DFT results

r²SCAN run on In5AlN6 (Pmm2, #25) finished: unit-cell volume (12 atoms) = 175.4 Å³
r2SCAN+D3(BJ) run on VSn4Te10 (P-3m1, #164) (remark: doubtful: it relaxed to a cell whose proportions differ from the given one's by over 8%) finished: volume of the conventional unit cell = 467.0 Å³, number of formula units Z = 1
r2SCAN+rVV10 run on Ga2TiS5 (P21/m) finished: unit-cell volume = 1656 Å³, number of formula units Z = 10
HSE06+D3 run on Ag2CdGeTe2Se2 (C2, #5) finished: volume of the conventional unit cell (Z = 2) = 444.0 Å³
HSE06+D3 run on NiTe3O8 (Ia-3, #206) finished: unit cell volume (Z = 8) = 1192 Å³
PBEsol+D3(BJ) run on RbNaZnS2 (C2/c, #15) finished: unit cell volume = 478.7 Å³, number of formula units Z = 4
PBEsol run on HfNbCSi (P4/mmm, #123) finished: cell volume (Z = 1) = 58.31 Å³, volume per atom = 14.58 Å³
r²SCAN run on Li2Zn3 (P4132, #213) finished: unit-cell volume (Z = 4) = 273.8 Å³, volume per atom = 13.69 Å³
PBEsol run on HfZrSiO6 (P3m1, #156) finished: volume of the conventional unit cell (Z = 1) = 88.18 Å³
PET-OMat-S (machine-learned potential) run on Hf3Fe2In (P4/mmm, #123) finished: cell volume V (6 atoms) = 106.2 Å³
r2SCAN+rVV10 run on Cs2KNaTe2 (Ibam) finished: unit cell volume = 1029 Å³, number of atoms in the cell = 24, volume per atom = 42.87 Å³
GFN1-xTB (tight binding) run on InAl2As3 (I-4m2, #119) (remark: doubtful: it relaxed to a cell whose proportions differ from the given one's by over 8%) finished: unit cell volume (Z = 2) = 275.4 Å³